First-principles data

- C14H18N2O (P-1): r2SCAN+rVV10 elastic constant C44 4.1 GPa, elastic constant C55 6.3 GPa, elastic constant C66 8.2 GPa, elastic constant C14 -0.6 GPa, elastic constant C15 1.5 GPa, elastic constant C16 -4.6 GPa
- GdCu2O4 (C2/c): r2SCAN elastic constant C44 64.6 GPa, elastic constant C55 68.6 GPa, elastic constant C66 66.6 GPa, elastic constant C15 -30.6 GPa, elastic constant C25 -3.6 GPa, elastic constant C35 21.2 GPa
- KLiSi2O5 (P21): r2SCAN elastic constant C11 93.1 GPa, elastic constant C12 30.6 GPa, elastic constant C13 12.9 GPa, elastic constant C22 121 GPa, elastic constant C23 19.5 GPa, elastic constant C33 80.6 GPa
- YPt3Ga4 (P4/mmm): r2SCAN elastic constant C11 146 GPa, elastic constant C12 118 GPa, elastic constant C13 132 GPa, elastic constant C33 176 GPa, elastic constant C44 35.3 GPa, elastic constant C66 28.0 GPa
- LaAg(SO4)2 (P-1): r2SCAN elastic constant C45 2.1 GPa, elastic constant C46 4.7 GPa, elastic constant C56 -2.9 GPa
- LiInRh4O8 (F-43m): r2SCAN elastic constant C11 215 GPa, elastic constant C12 140 GPa, elastic constant C44 58.3 GPa
- C11H9F2NO2 (P-1): r2SCAN+rVV10 elastic constant C11 16.7 GPa, elastic constant C12 9.8 GPa, elastic constant C13 9.8 GPa, elastic constant C22 17.5 GPa, elastic constant C23 9.5 GPa, elastic constant C33 38.2 GPa
- BaGd2CoO5 (Immm): r2SCAN+U elastic constant C44 43.6 GPa, elastic constant C55 88.5 GPa, elastic constant C66 40.9 GPa
- SrLa2InN (P4/mmm): r2SCAN+rVV10 elastic constant C11 121 GPa, elastic constant C12 45.4 GPa, elastic constant C13 30.7 GPa, elastic constant C33 107 GPa, elastic constant C44 40.7 GPa, elastic constant C66 46.3 GPa
- Na2In2GeS6 (Cc): r2SCAN+rVV10 elastic constant C46 0.3 GPa
- GaAl2Te3 (C2/m): r2SCAN+rVV10 elastic constant C11 28.1 GPa, elastic constant C12 16.9 GPa, elastic constant C13 11.0 GPa, elastic constant C22 75.5 GPa, elastic constant C23 8.9 GPa, elastic constant C33 56.8 GPa
- CaZnF4 (Cmc2_1): r2SCAN elastic constant C44 28.5 GPa, elastic constant C55 35.5 GPa, elastic constant C66 9.6 GPa